DFT results

| Crystal | Space group | Functional | Worst-axis ρ0λ [×10⁻¹⁶ Ω m²] |
|---|---|---|---|
| Ca3IrSi3 | Cmcm | r²SCAN | 81.2 |